First-principles data

Task: estimate the r2SCAN shifted to the HSE06 gap+SOC result for Bi3SbS6 [Cmc2_1].
Answer: refractive index n (λ → ∞) 3.61, ε∞ 13.1, refractive index at 589 nm 4.47, birefringence in the long-wavelength limit 0.332, double refraction for 589 nm light 0.257 and direct absorption onset at α = 1 μm⁻¹ 1.34 eV

Q: What does r2SCAN shifted to the HSE06 gap give for TaP2O7 [P2_1]?
A: The refractive index n (λ → ∞) is 1.73, the ε∞ is 2.99, the refractive index at 589 nm is 1.98, the birefringence in the long-wavelength limit is 0.099, the double refraction for 589 nm light is 0.535 and the direct absorption onset at α = 1 μm⁻¹ is 1.85 eV.

Q: What does r2SCAN shifted to the HSE06 gap give for Ba2Ag2ZnO2Se2 [I4/mmm]?
A: The refractive index n (λ → ∞) is 2.50, the ε∞ is 6.25, the refractive index at 589 nm is 2.66, the birefringence in the long-wavelength limit is 0.119, the double refraction for 589 nm light is 0.304 and the direct absorption onset at α = 1 μm⁻¹ is 1.49 eV.

Task: estimate the r2SCAN shifted to the HSE06 gap result for Rb2Zn3P4O14 [P2_1].
Answer: refractive index n (λ → ∞) 1.56, ε∞ 2.42, refractive index at 589 nm 1.57, birefringence in the long-wavelength limit 0.007, double refraction for 589 nm light 0.007 and Abbe number 76

Task: estimate the r2SCAN+U shifted to the HSE06 gap result for MoSrSbO6 [P-31c].
Answer: refractive index n (λ → ∞) 2.05, ε∞ 4.20, refractive index at 589 nm 2.20, birefringence in the long-wavelength limit 0.136, double refraction for 589 nm light 0.245 and direct absorption onset at α = 1 μm⁻¹ 2.13 eV

Task: estimate the r2SCAN shifted to the HSE06 gap result for RaSbO2Cl [Cmcm].
Answer: refractive index n (λ → ∞) 1.93, ε∞ 3.73, refractive index at 589 nm 1.98, birefringence in the long-wavelength limit 0.113, double refraction for 589 nm light 0.122 and Abbe number 30

Q: What does r2SCAN shifted to the HSE06 gap give for rubidium cobalt rhodium sulfide (Rb3CoRh2S6) [C2/m]?
A: The refractive index n (λ → ∞) is 2.80, the ε∞ is 7.83, the refractive index at 589 nm is 3.21, the birefringence in the long-wavelength limit is 0.535, the double refraction for 589 nm light is 0.791 and the direct absorption onset at α = 1 μm⁻¹ is 2.44 eV.

Q: What does r2SCAN+rVV10 shifted to the HSE06 gap give for CdMgPo2 [R3m]?
A: The refractive index n (λ → ∞) is 2.84, the ε∞ is 8.05, the refractive index at 589 nm is 3.08, the birefringence in the long-wavelength limit is 0.042, the double refraction for 589 nm light is 0.013 and the direct absorption onset at α = 1 μm⁻¹ is 0.95 eV.

Task: estimate the r2SCAN shifted to the HSE06 gap result for calcium yttrium protactinium nitride (Ca2YPaN4) [P2/m].
Answer: refractive index n (λ → ∞) 2.53, ε∞ 6.41, refractive index at 589 nm 2.76, birefringence in the long-wavelength limit 0.153, double refraction for 589 nm light 0.193 and direct absorption onset at α = 1 μm⁻¹ 2.39 eV

Q: What does r2SCAN shifted to the HSE06 gap give for Na6CoSe4 [P63mc]?
A: The refractive index n (λ → ∞) is 2.00, the ε∞ is 4.01, the refractive index at 589 nm is 2.11, the birefringence in the long-wavelength limit is 0.004, the double refraction for 589 nm light is 0.001 and the Abbe number is 9.8.

Task: estimate the r2SCAN+rVV10 shifted to the HSE06 gap result for Bi2SnSe4 [R-3m].
Answer: refractive index n (λ → ∞) 4.45, ε∞ 19.8, refractive index at 589 nm 5.48, birefringence in the long-wavelength limit 0.168, double refraction for 589 nm light 0.394 and direct absorption onset at α = 1 μm⁻¹ 1.13 eV

Task: estimate the r2SCAN shifted to the HSE06 gap result for VSrHO2 [P4/mmm].
Answer: refractive index n (λ → ∞) 2.19, ε∞ 4.81, refractive index at 589 nm 2.28, birefringence in the long-wavelength limit 0.081, double refraction for 589 nm light 0.082 and direct absorption onset at α = 1 μm⁻¹ 3.63 eV

Q: What does r2SCAN+rVV10 shifted to the HSE06 gap give for C8H8Cl2N4 [P-1]?
A: The refractive index n (λ → ∞) is 1.80, the ε∞ is 3.24, the refractive index at 589 nm is 1.85, the birefringence in the long-wavelength limit is 0.393, the double refraction for 589 nm light is 0.448 and the Abbe number is 22.

Task: estimate the r2SCAN shifted to the HSE06 gap result for rubidium neptunium fluoride (Rb3NpF7) [Cm].
Answer: refractive index n (λ → ∞) 1.43, ε∞ 2.04, refractive index at 589 nm 1.44, birefringence in the long-wavelength limit 0.006, double refraction for 589 nm light 0.006 and Abbe number 84

Q: What does r2SCAN+rVV10 shifted to the HSE06 gap give for LiTl2AgSe4 [I-4]?
A: The refractive index n (λ → ∞) is 3.02, the ε∞ is 9.13, the refractive index at 589 nm is 3.66, the birefringence in the long-wavelength limit is 0.042, the double refraction for 589 nm light is 0.153 and the direct absorption onset at α = 1 μm⁻¹ is 0.88 eV.

Task: estimate the r2SCAN+rVV10 shifted to the HSE06 gap result for gold dichloride (AuCl2) [P-1].
Answer: refractive index n (λ → ∞) 2.63, ε∞ 6.93, refractive index at 589 nm 2.56, birefringence in the long-wavelength limit 1.089, double refraction for 589 nm light 1.361 and direct absorption onset at α = 1 μm⁻¹ 1.81 eV